DD-RSH-CAM with spin-orbit coupling run on scheelite-type yttrium arsenate finished: calculated excess of the least direct gap over the band gap by DD-RSH-CAM = 0.00 eV
DD-RSH-CAM with spin-orbit coupling run on MgLi2Se2 [P3m1, No. 156] finished: calculated excess of the least direct gap over the band gap by DD-RSH-CAM = 0.00 eV
DD-RSH-CAM with spin-orbit coupling run on cubic cadmium telluride finished: calculated excess of the least direct gap over the band gap by DD-RSH-CAM = 0.00 eV
DD-RSH-CAM with spin-orbit coupling run on KBaZrTaO6 [F-43m] finished: calculated excess of the least direct gap over the band gap by DD-RSH-CAM = 0.00 eV
DD-RSH-CAM with spin-orbit coupling run on CaFe2O4-type strontium yttrium oxide finished: calculated excess of the least direct gap over the band gap by DD-RSH-CAM = 0.00 eV
DD-RSH-CAM with spin-orbit coupling run on scheelite-type silver perrhenate finished: calculated excess of the least direct gap over the band gap by DD-RSH-CAM = 0.15 eV
DD-RSH-CAM with spin-orbit coupling run on Zn3MgSe4 [P-43m, No. 215] finished: calculated excess of the least direct gap over the band gap by DD-RSH-CAM = 0.00 eV
DD-RSH-CAM with spin-orbit coupling run on Al2BiS4 [P4/nnc, No. 126] finished: calculated excess of the least direct gap over the band gap by DD-RSH-CAM = 0.09 eV